With DFT (r2SCAN), we obtain for CoP2 (No. 14) a highest polar longitudinal optical phonon frequency of 490 cm^-1.
With DFT (r2SCAN), we obtain for ZnBe2Se3 (Cc) a highest polar longitudinal optical phonon frequency of 541 cm^-1.
Calculations on NaSr3Gd(PO4)3F (P-3) with r2SCAN and HSE06 yield a highest polar longitudinal optical phonon frequency of 1136 cm^-1.
Calculations on ZnAl2Se2S2 (No. 5) with DFT (r2SCAN) yield a highest polar longitudinal optical phonon frequency of 470 cm^-1.
With r2SCAN+U and HSE06, we obtain for MgNi4CoO8 (No. 2) a highest polar longitudinal optical phonon frequency of 683 cm^-1.
With DFT (r2SCAN), we obtain for RuSbAs (No. 31) a highest polar longitudinal optical phonon frequency of 294 cm^-1.
Calculations on SrFe(SeO4)2 (No. 2) with r2SCAN+U and HSE06 yield a highest polar longitudinal optical phonon frequency of 914 cm^-1.
With DFT (r2SCAN), we obtain for ZnSc2Se4 spinel a highest polar longitudinal optical phonon frequency of 308 cm^-1.
Calculations on Sr6AlMo3O14 (No. 5) with r2SCAN+U and HSE06 yield a highest polar longitudinal optical phonon frequency of 780 cm^-1.
Calculations on Co(O2)F2 (P2/c) with r2SCAN+U+rVV10 and HSE06 yield a highest polar longitudinal optical phonon frequency of 1586 cm^-1.
Calculations on MnB4O7 (Cmcm) with r2SCAN+U and HSE06 yield a highest polar longitudinal optical phonon frequency of 1363 cm^-1.
With DFT (r2SCAN), we obtain for Sr2SnO4 (No. 64) a highest polar longitudinal optical phonon frequency of 742 cm^-1.
With DFT (r2SCAN), we obtain for CaMgSi2P4 (No. 82) a highest polar longitudinal optical phonon frequency of 541 cm^-1.
Calculations on BeGeP2 (I-42d) with DFT (r2SCAN) yield a highest polar longitudinal optical phonon frequency of 616 cm^-1.
Calculations on protoenstatite (MgSiO3) with DFT (r2SCAN) yield a highest polar longitudinal optical phonon frequency of 1148 cm^-1.
With DFT (r2SCAN), we obtain for LaMg2VN4 (No. 31) a highest polar longitudinal optical phonon frequency of 849 cm^-1.